Ca3Pt2As4 (C2/m) / r2SCAN meta-GGA / states at the Fermi level 0.34 per eV per atom
YV2Fe10 (Immm) / r2SCAN meta-GGA / formation energy 0.0 eV per atom
Y4MgAg2Zn (R-3m), (0001) surface, ending in half a plane of Mg over Y / r2SCAN meta-GGA / surface energy 1.1 J/m²
tetragonal VCuZn6 (No. 123) / r2SCAN meta-GGA / states at the Fermi level per eV per atom of its element (V 3d) 1.25 / states at the Fermi level per eV per atom of its element (Cu 3d) 0.11 / states at the Fermi level per eV per atom of its element (Zn 3d) 0.010
monoclinic CdSnZn2Te4 (No. 12), +3% biaxial strain parallel to (010), zero out-of-plane strain / r2SCAN meta-GGA / lowest optical phonon at the zone centre (negative if imaginary) -60.04 cm⁻¹
c-BN(001) contacted by VPt2 / r2SCAN meta-GGA / interface energy 3.75 J/m²
orthorhombic Y3Au4Al2 (No. 38) / r2SCAN meta-GGA / elastic constant (C11) 109 GPa / elastic constant (C12) 97.9 GPa / elastic constant (C13) 102 GPa / elastic constant (C22) 148 GPa / elastic constant (C23) 65.8 GPa / elastic constant (C33) 138 GPa
Bi7AlGe6O24 (R3) / r²SCANh / formation energy -1.7 eV per atom
tetragonal UGa3 (No. 123) / r2SCAN meta-GGA (remark: not the ground state) / density of states within about 0.4 eV of the Fermi level 0.637 states/eV per atom / highest zone-centre vibration of the computed cell 182.7 cm⁻¹ / largest spin moment on one atom 2.228 μB; vs measured: UGa3 (Pm-3m): ordered moment = 0.9 μB (for U, magnetically ordered state)
trigonal Ge3S2Se4 (No. 156) / r²SCAN+D3(BJ) / volume 22 Å³ per atom
YScO3 (Imma), electrons / r²SCAN+SOC / highest power factor over relaxation time (300 K) 5.1 ×10¹⁰ W/(m K² s) / highest power factor over relaxation time (600 K) 19 ×10¹⁰ W/(m K² s) / highest power factor over relaxation time (900 K) 38 ×10¹⁰ W/(m K² s)
RbPmMo2O8 (P-3m1) / r2SCAN meta-GGA / distance to the next valence band 0.00 eV
Sr2AlUS6 (P21/c) / r2SCAN meta-GGA / electron mass (along b) 1.1 m_e / electron mass (along a) 2.2 m_e / electron mass (normal to the ab plane) 12 m_e
cubic Tl2PtCl6 (No. 225) / HSE06 with spin-orbit coupling where it matters, over all directions / electron effective mass 0.63 electron masses
B11 TiAu, Ag at the Ti position, 1 out of 16 / r2SCAN meta-GGA / density of states within about 0.4 eV of the Fermi level 0.662 states/eV per atom
tetragonal LiCu2S2 (No. 122) / r2SCAN meta-GGA / formation energy -0.6 eV per atom
orthorhombic Hf2AuN (No. 63) / r2SCAN meta-GGA / electrons per atom (filled shells, Hf 5d) 2.8 / band centre from the Fermi level (filled shells, Hf 5d) -3.14 eV / electrons per atom (filled shells, Au 5d) 9.5 / band centre from the Fermi level (filled shells, Au 5d) -5.16 eV / electrons per atom (filled shells, N 2p) 4.1 / band centre from the Fermi level (filled shells, N 2p) -5.63 eV
orthorhombic Ca2ZnNi2 (No. 71), (100) biaxial strain, ε = -0.8% / HSE06 hybrid DFT / density of states within about 0.2 eV of the Fermi level 0.387 states/eV per atom / energy relative to the unstrained cell 0.704 meV/atom / mean in-plane stress, positive in tension -0.645 GPa
monoclinic As3SI7 (No. 8) / r²SCAN+rVV10 / electrons per atom (filled shells, As 4s) 1.9 / band centre from the valence band top (filled shells, As 4s) -10.09 eV / electrons per atom (filled shells, As 4p) 2.7 / electrons per atom (filled shells, S 3p) 4.4 / band centre from the valence band top (filled shells, S 3p) -2.84 eV / electrons per atom (filled shells, I 5p) 5.1
orthorhombic Zr3Co2In2 (No. 65) / r²SCAN+SOC / orbital moments (spins along b, Co) 0.049 μB
orthorhombic Cu3SF2 (No. 44) / r2SCAN meta-GGA / reflectance (450 nm) 18 % / reflectance (550 nm) 27 % / reflectance (633 nm) 34 % / reflectance (650 nm) 36 %
trigonal AlCr7O12 (No. 143) / r²SCAN+U / shear modulus 126 GPa / Young's modulus 319 GPa
cubic VFeCoBe (No. 216) / r2SCAN meta-GGA / mean Bader charge (V) 1.02 e / mean Bader charge (Fe) -1.10 e / mean Bader charge (Co) -1.43 e / mean Bader charge (Be) 1.51 e
tetragonal SrMgHfPt2 (No. 119), (1 0 0) surface, slab thickness = 6.5 Å / r2SCAN meta-GGA / calculated band gap 0.0 eV
FeSb2O6 (P42/mnm) / DFT (PBEsol) / phonon-limited resistivity at 300 K 39 μΩ cm
hexagonal ZrFe3 (No. 194) / r2SCAN meta-GGA / volume 14 Å³ per atom
B2 ScPt (No. 221) / r2SCAN meta-GGA / density of states within about 0.2 eV of the Fermi level 0.556 states/eV per atom / mean Fermi velocity 7.669 10⁵ m/s
monoclinic Ga4TiO8 (No. 12), Al at the Ti position / r²SCAN with HSE06 band edges (remark: further charges may be stable) / unpaired electrons (charge 0) 1 / unpaired electrons (charge -1) 0.00
anti-CdI2-type Ti2O, uniaxial strain ∥ [0001]: +1%, transverse dimensions constant / PBEsol+DMFT / largest lasting moment of a d shell in the paramagnet 0.076 μB / largest instantaneous moment of a d shell 1.577 μB / mass enhancement of the quasiparticles 1.228
orthorhombic KCuBeTiSe3S (No. 40) / r2SCAN meta-GGA / volume 24 Å³ per atom
orthorhombic Tb3NS3 (No. 62), at T = 600 K / r2SCAN meta-GGA / lattice thermal conductivity within one 100 nm grain (a) 0.82 W/(m K) / lattice thermal conductivity within one 100 nm grain (b) 2.0 W/(m K) / lattice thermal conductivity within one 100 nm grain (c) 0.66 W/(m K)
monoclinic Cd2P3Cl (No. 15) / HSE06+SOC / undoped conductivity over relaxation time (900 K) 4.6e-05 ×10¹⁸ per Ω m s